Simulation summary

r²SCAN+rVV10 gives oxammite ((NH₄)₂C₂O₄·H₂O) a S_vib at 100 K of 61 J/(mol K), a S_vib at 200 K of 141 J/(mol K), a S_vib at 298 K of 209 J/(mol K), a S_vib at 600 K of 376 J/(mol K) and a S_vib at 1000 K of 542 J/(mol K).
r2SCAN gives orthorhombic Fe₆Rh₅Ir (space group No. 71) an energy above the ground-state hull of 7 meV per atom, a cohesion energy of 5.42 eV per atom, an electronic DOS g(E_F) of 0.84 per eV per atom, a Sommerfeld constant without mass enhancement of 23.9 mJ/(mol K²), a D_calc of 10.73 g/cm³ and a ΔE_f with SOC of -0.219 eV per atom.
r2SCAN predicts that glassy Fe₇₂B₂₀W₈ (remark: a learned potential made the glass) has a S_vib at T = 300 K of 3.07 k_B per atom and a ZPE of 48.4 meV per atom.
PBEsol predicts that tetragonal ordered Sn₀.₂₅Si₀.₂₅Ge₀.₅ (space group No. 115) has a S_298.15 of 32.10 J/(mol K).
r2SCAN predicts that Ni₃Sn₄:Au,Sb (3 Au_Ni per 9 Ni sites, 1 Sb_Sn per 12 Sn sites) has a relative volume of formation of -8.71 %, a formation enthalpy ΔH_f of -0.201 eV/atom and an E(compound) − E(competing phases) of 0.027 eV/atom.
r2SCAN predicts that tetragonal CoBe₁₂ (space group No. 139) has an energy above the ground-state hull of 59 meV per atom, a cohesion energy of 3.88 eV per atom, an electronic DOS g(E_F) of 0.15 per eV per atom, a Sommerfeld constant without mass enhancement of 4.7 mJ/(mol K²) and a D_calc of 2.67 g/cm³. As measured, it has a density of 2.493 g/cm³ (X-ray density).
r2SCAN predicts that Heusler ScPd₂Al has an energy above the ground-state hull of 0.0 meV per atom, a cohesion energy of 4.92 eV per atom, an electronic DOS g(E_F) of 0.46 per eV per atom, a Sommerfeld constant without mass enhancement of 4.36 mJ/(mol K²) and a D_calc of 7.41 g/cm³.
PBEsol+DMFT predicts that an isolated sheet of monoclinic VSnS₄ (space group No. 13) (2 monolayers) has a Sommerfeld constant of 37.422 mJ/(mol K²).
r2SCAN predicts that SrScAsH2 (space group Cmcm) has a S_vib at 50 K of 9.0 J/(mol K), a S_vib at 100 K of 34.0 J/(mol K), a S_vib at 200 K of 76.0 J/(mol K), a S_vib at 298 K of 106.5 J/(mol K), a S_vib at 600 K of 174.5 J/(mol K) and a S_vib at 1000 K of 232.5 J/(mol K).
PBEsol+DMFT predicts that tetragonal Nb₃Au₂ (space group No. 139) has a Sommerfeld constant of 9.390 mJ/(mol K²).
r²SCAN+rVV10 gives orthorhombic La₃MnS₆ (space group No. 36) an energy above the ground-state hull of 96 meV per atom, a cohesion energy of 5.51 eV per atom, an electronic DOS g(E_F) of 0.23 per eV per atom, a Sommerfeld constant without mass enhancement of 5.5 mJ/(mol K²) and a D_calc of 4.25 g/cm³.
r²SCAN+rVV10, harmonic, at constant volume gives Na2CdTe2 (space group Ibam) a lattice specific heat at 298 K in the harmonic approximation (r2SCAN) of 122.0 J/(mol K).
r2SCAN predicts that Sc4MgRh2Cu (space group R-3m) has an energy above the ground-state hull of 49 meV per atom, a cohesion energy of 4.64 eV per atom, an electronic DOS g(E_F) of 0.69 per eV per atom, a Sommerfeld constant without mass enhancement of 12.96 mJ/(mol K²) and a D_calc of 5.51 g/cm³.
r2SCAN predicts that Mo3FeRh6 (space group P21/m) has an energy above the ground-state hull of 53 meV per atom, a cohesion energy of 5.61 eV per atom, an electronic DOS g(E_F) of 0.77 per eV per atom, a Sommerfeld constant without mass enhancement of 18.1 mJ/(mol K²) and a D_calc of 11.39 g/cm³.
r2SCAN predicts that orthorhombic Sc₇Au₂S₂ (space group No. 44) has an energy above the ground-state hull of 70 meV per atom, a cohesion energy of 4.81 eV per atom, an electronic DOS g(E_F) of 0.59 per eV per atom, a Sommerfeld constant without mass enhancement of 15.3 mJ/(mol K²), a D_calc of 5.76 g/cm³ and a ΔE_f with SOC of -1.115 eV per atom.
r2SCAN predicts that hexagonal YAg₂Al₃ (space group No. 191) has an energy above the ground-state hull of 0.0 meV per atom, a cohesion energy of 3.80 eV per atom, an electronic DOS g(E_F) of 0.24 per eV per atom, a Sommerfeld constant without mass enhancement of 3.36 mJ/(mol K²) and a D_calc of 5.72 g/cm³.
PBEsol+DMFT predicts that orthorhombic Ru₃Si₂B₂ (space group No. 65) has a Sommerfeld constant of 5.040 mJ/(mol K²).
r2SCAN predicts that monoclinic FePd₂Pt (space group No. 11) has an energy above the ground-state hull of 6 meV per atom, a cohesion energy of 4.84 eV per atom, an electronic DOS g(E_F) of 0.56 per eV per atom, a Sommerfeld constant without mass enhancement of 5.28 mJ/(mol K²), a D_calc of 13.27 g/cm³ and a ΔE_f with SOC of -0.198 eV per atom.
r2SCAN predicts that orthorhombic CdSeO₃ (space group No. 62) has an isochoric heat capacity C_V at T = 50 K of 23.5 J/(mol K), an isochoric heat capacity C_V at T = 100 K of 51.5 J/(mol K), an isochoric heat capacity C_V at T = 200 K of 82.0 J/(mol K), an isochoric heat capacity C_V at T = 298 K of 98.5 J/(mol K), an isochoric heat capacity C_V at T = 600 K of 116.0 J/(mol K) and an isochoric heat capacity C_V at T = 1000 K of 121.5 J/(mol K).
r2SCAN predicts that tetragonal LaSc₅Rh₄ (space group No. 123) has an energy above the ground-state hull of 31 meV per atom, a cohesion energy of 5.42 eV per atom, an electronic DOS g(E_F) of 0.53 per eV per atom, a Sommerfeld constant without mass enhancement of 12.4 mJ/(mol K²) and a D_calc of 6.70 g/cm³.
r2SCAN predicts that orthorhombic La₃PtO₇ (space group No. 63) has an isochoric heat capacity C_V at T = 50 K of 50 J/(mol K), an isochoric heat capacity C_V at T = 100 K of 109 J/(mol K), an isochoric heat capacity C_V at T = 200 K of 190 J/(mol K), an isochoric heat capacity C_V at T = 298 K of 228 J/(mol K), an isochoric heat capacity C_V at T = 600 K of 261 J/(mol K) and an isochoric heat capacity C_V at T = 1000 K of 270 J/(mol K).
r2SCAN predicts that tetragonal Cu₂Au₆Zn (space group No. 136) has an energy above the ground-state hull of 5 meV per atom, a cohesion energy of 3.40 eV per atom, an electronic DOS g(E_F) of 0.32 per eV per atom, a Sommerfeld constant without mass enhancement of 6.66 mJ/(mol K²), a D_calc of 16.05 g/cm³ and a ΔE_f with SOC of -0.096 eV per atom.
r²SCAN+rVV10 predicts that orthorhombic In₂Sn₃Bi₂ (space group No. 58) has an energy above the ground-state hull of 138 meV per atom, a cohesion energy of 2.85 eV per atom, an electronic DOS g(E_F) of 0.44 per eV per atom, a Sommerfeld constant without mass enhancement of 7.28 mJ/(mol K²), a D_calc of 8.33 g/cm³ and a ΔE_f with SOC of 0.099 eV per atom.
r²SCAN+rVV10 predicts that monoclinic Hg₃Tl₆Se₂S (space group No. 12) has an energy above the ground-state hull of 48 meV per atom, a cohesion energy of 2.34 eV per atom, an electronic DOS g(E_F) of 0.04 per eV per atom, a Sommerfeld constant without mass enhancement of 1.2 mJ/(mol K²), a D_calc of 9.38 g/cm³ and a ΔE_f with SOC of -0.212 eV per atom.